First-principles data

formula	symmetry	theory	result
ordered Zr0.5Ti0.5N	I41/amd	DFT-r2SCAN	⟨q_Bader⟩(Zr) 2.06 e; ⟨q_Bader⟩(Ti) 1.77 e; ⟨q_Bader⟩(N) -1.92 e
yttrium chromate(VI)	Fddd	DFT-r2SCAN	⟨q_Bader⟩(Y) 2.33 e; ⟨q_Bader⟩(Cr) 2.20 e; ⟨q_Bader⟩(O) -0.94 e
GeKNbO5	C2/c	DFT-r2SCAN	⟨q_Bader⟩(K) 0.85 e; ⟨q_Bader⟩(Ge) 2.49 e; ⟨q_Bader⟩(Nb) 2.94 e; ⟨q_Bader⟩(O) -1.26 e
Ta5Al3 intermetallic	C2/m	DFT-r2SCAN	⟨q_Bader⟩(Ta) 0.08 e
La2CuAg3 intermetallic	Fmmm	DFT-r2SCAN	⟨q_Bader⟩(La) 1.48 e; ⟨q_Bader⟩(Cu) -0.57 e; ⟨q_Bader⟩(Ag) -0.80 e
CsHgF4 (cesium mercury fluoride)	C2/c	DFT-r2SCAN	⟨q_Bader⟩(Cs) 0.94 e; ⟨q_Bader⟩(Hg) 1.60 e; ⟨q_Bader⟩(F) -0.63 e
Co2VSe4	C2/m	DFT-r2SCAN	⟨q_Bader⟩(Co) 0.56 e; ⟨q_Bader⟩(V) 1.32 e; ⟨q_Bader⟩(Se) -0.61 e
CoIn2	P4/mmm	DFT-r2SCAN	⟨q_Bader⟩(Co) -0.31 e; ⟨q_Bader⟩(In) 0.16 e
CeTh3S8 (cerium thorium sulfide)	I4/mmm	DFT-r2SCAN	⟨q_Bader⟩(Ce) 2.01 e; ⟨q_Bader⟩(Th) 2.41 e; ⟨q_Bader⟩(S) -1.16 e
Ba3Ca12Mg	P4/mmm	DFT-r2SCAN	⟨q_Bader⟩(Ba) 0.62 e; ⟨q_Bader⟩(Ca) 0.10 e; ⟨q_Bader⟩(Mg) -3.10 e
MnNi2Pd6 intermetallic	C2/m	DFT-r2SCAN	⟨q_Bader⟩(Mn) 0.92 e; ⟨q_Bader⟩(Ni) 0.29 e; ⟨q_Bader⟩(Pd) -0.25 e
Rb3P2Br9	P-3m1	r2SCAN+rVV10	⟨q_Bader⟩(Rb) 0.87 e; ⟨q_Bader⟩(P) 0.86 e; ⟨q_Bader⟩(Br) -0.48 e
ordered ZrGa0.5Al2.5	Pbam	DFT-r2SCAN	⟨q_Bader⟩(Zr) 0.87 e; ⟨q_Bader⟩(Ga) -0.98 e; ⟨q_Bader⟩(Al) -0.15 e
Cu3SeTe3Ti	R3m	r2SCAN+rVV10	⟨q_Bader⟩(Cu) 0.18 e; ⟨q_Bader⟩(Ti) 1.49 e; ⟨q_Bader⟩(Te) -0.44 e; ⟨q_Bader⟩(Se) -0.74 e
K2In2Se3 (potassium indium selenide)	C2/m	r2SCAN+rVV10	⟨q_Bader⟩(K) 0.81 e; ⟨q_Bader⟩(In) 0.78 e; ⟨q_Bader⟩(Se) -1.06 e
K2Sn2S3 (potassium tin sulfide)	I213	r2SCAN+rVV10	⟨q_Bader⟩(K) 0.82 e; ⟨q_Bader⟩(Sn) 0.94 e; ⟨q_Bader⟩(S) -1.17 e